First-principles data

Q: What does r2SCAN give for LaSc3Au2 (Pmc2_1)?
A: The cell volume (12 atoms) is 283.2 Å³.

Q: What does PBEsol give for Mg5S4Se (R3m)?
A: The cell volume (hexagonal axes, 30 atoms) is 696.3 Å³.

Q: What does PBEsol give for V4GeSn3 (Amm2)?
A: The cell volume is 304.3 Å³ and the number of formula units Z is 2.

Q: What does HISS give for CdGa4Bi4S (R3m)?
A: The cell volume (hexagonal axes, 30 atoms) is 902.3 Å³ and the volume per atom is 30.08 Å³.

Q: What does r2SCAN give for Eu2RhPt (Amm2)?
A: The cell volume is 188.6 Å³, the number of formula units Z is 2 and the volume per atom is 23.57 Å³.

Q: What does r²SCAN+rVV10 give for Rb2SeI2Cl4 (I4/m)?
A: The cell volume (Z = 2) is 576.9 Å³.

Task: estimate the rVV10 result for ScAs3Se2Te4 (R3m).
Answer: cell volume (hexagonal axes) 833.9 Å³ and number of formula units Z 3

Task: estimate the LDA result for SnGeBi2Te5 (R3m).
Answer: cell volume (hexagonal axes, Z = 3) 856.6 Å³ and volume per atom 31.73 Å³

Q: What does r2SCAN give for La4RhIn (C2/c)?
A: The cell volume is 747.6 Å³, the number of atoms in the cell is 24 and the volume per atom is 31.15 Å³.

Task: estimate the PBEsol result for wurtzite gallium(III) arsenide (P6_3mc).
Answer: cell volume 92.06 Å³ and number of atoms in the cell 4

Q: What does MACE-MPA-0 (machine-learned potential) give for Fe3Co3Cu4 (P3m1)?
A: The cell volume (10 atoms) is 117.0 Å³.

Task: estimate the MACE-MPA-0 (machine-learned potential) result for YAuGe (P63mc).
Answer: cell volume (Z = 2) 127.6 Å³